Q: What does PET-MAD-S 1.6 (machine-learned potential) give for InPt₂Sc [P4/mmm]?
A: The unit cell volume is 70.89 Å³, the number of atoms in the cell is 4 and the volume per atom is 17.72 Å³.

Task: estimate the SevenNet-0 (machine-learned potential) result for Ag2SnPbBr6 [Cm].
Answer: unit cell volume 767.5 Å³ and number of atoms in the cell 20

Task: estimate the PBEsol result for AlCu [P2/m].
Answer: cell volume V 78.99 Å³ and number of formula units Z 3

Q: What does r2SCAN+U give for triclinic bismuth nickel oxide?
A: The volume of the conventional unit cell (20 atoms) is 236.4 Å³.

Task: estimate the mBEEF result for Ir₃Ca₂As₄ [P4mm].
Answer: volume of the conventional unit cell (9 atoms) 169.4 Å³

Q: What does PBE give for ordered Ga₀.₅Al₀.₅P [R3m]?
A: The volume of the conventional unit cell (hexagonal axes) is 254.5 Å³ and the number of atoms in the cell is 12.

Q: What does r2SCAN-L give for GaZn₂YMg [I4̄m2]?
A: The unit cell volume (10 atoms) is 191.2 Å³.

Q: What does r²SCAN give for AuPd₆V₂ [Fmmm]?
A: The unit cell volume (36 atoms) is 540.4 Å³ and the volume per atom is 15.01 Å³.

Q: What does r²SCAN give for Pd₃Nb₂ [I4/mmm]?
A: The unit-cell volume is 158.9 Å³ and the number of atoms in the cell is 10.

Task: estimate the SevenNet-0 (machine-learned potential) result for Ag₂SiTe₃ [Cmc2₁].
Answer: cell volume 751.2 Å³, number of atoms in the cell 24 and volume per atom 31.30 Å³

Task: estimate the r²SCAN result for MnCr₂C₂ [Cmcm].
Answer: volume of the unit cell 181.8 Å³, number of formula units Z 4 and volume per atom 9.090 Å³

Q: What does r²SCAN give for AuAgCu2 [P4/mmm]?
A: The conventional cell volume is 57.79 Å³ and the number of atoms in the cell is 4.

Task: estimate the PET-OMat-S (machine-learned potential) result for Co₉NbTaTi [P4mm].
Answer: volume of the unit cell (12 atoms) 142.1 Å³

Q: What does rev-vdW-DF2 give for ZnDyCsTe₃ [Cmcm]?
A: The cell volume V is 849.4 Å³ and the number of atoms in the cell is 24.

Q: What does SevenNet-l3i5 (machine-learned potential) give for TiMo3CN3 [Pm-3m]?
A: The cell volume V is 82.52 Å³, the number of atoms in the cell is 8 and the volume per atom is 10.31 Å³.

Q: What does AM05 give for Sn₃HgCs₂S₈ [P2₁2₁2₁] (remark: it relaxed far from the starting structure)?
A: The unit-cell volume (Z = 4) is 1914 Å³ and the volume per atom is 34.18 Å³.